formula	symmetry	system	functional	remark	result
WRb3O3F3	R3, #146	-	HSE06	-	theoretical band gap 6.2 eV
ScLaO2Se	Cmcm, #63	-	HSE06	-	longest La bond length in the first coordination shell 2.400 Å
PtNi3Cr	C2/m, #12	-	r2SCAN	-	modulus of the Cr atomic spin moment with SO coupling 2.69 μB; modulus of the Pt atomic spin moment with SO coupling 0.15 μB; net spin moment with SOC 2.11 μB per formula unit
BSF	R3m, #160	same cell size and shape as BSeF	rev-vdW-DF2	-	theoretical direct band gap 3.887 eV
Pt2Y3Si4	C2/m, #12	-	r2SCAN	-	CIE L* 73; color coordinate a* 4; b* value 12; colour coordinate C* (CIELAB) 13
GaPd6Fe2	Fmmm, #69	-	r²SCAN+SOC	-	magnetic anisotropy constant K 0.11 MJ/m³; magnetic anisotropy energy (MAE) 0.043 meV per magnetic atom; magnetic anisotropy field H_K 0.38 T; magnetic hardness parameter 0.52; upper limit of the energy product 99 kJ/m³; net spin magnetization 0.71 T
Ti10PdPt	C2/m	-	r2SCAN	-	bulk modulus B_0 134 GPa
TiScNaO4	P21, #4	spin-paired calculation	r2SCAN	-	ΔE_f -3.2 eV per atom
CrBiSe2	R-3m, #166	-	r²SCAN+rVV10	-	modulus of the chromium nuclear quadrupole coupling e²Qq/h 4.00 MHz; position of the highest-frequency peak in the chromium NQR spectrum 2.00 MHz; V_zz(Se) 10.4 ×10²¹ V/m²; electric field gradient asymmetry η at the selenium nucleus 0.00
Pd8InGa2	Immm	-	r2SCAN	-	Fermi-level DOS projected onto Pd 4d orbitals (per eV per Pd atom) 0.22; Fermi-level DOS projected onto In 5s orbitals (per eV per In atom) 0.10; Fermi-level DOS projected onto In 5p orbitals (per eV per In atom) 0.22; Fermi-level DOS projected onto Ga 4s orbitals (per eV per Ga atom) 0.071; Fermi-level DOS projected onto Ga 4p orbitals (per eV per Ga atom) 0.31
In6N3PAs2	P31m, #157	-	OFR2	-	density of states within about 0.4 eV of the Fermi energy 0.142 states/eV per atom
PdIr2Sc3	P4/mmm, #123	-	r2SCAN	metallic, and in good metals electrons carry most of the heat	B/G 2.40; longitudinal sound velocity v_L 4.86 km s⁻¹; transverse acoustic velocity 2.52 km s⁻¹; mean sound speed 2.82 km s⁻¹; Θ_D 326 K; minimum lattice contribution to the thermal conductivity 0.83 W/mK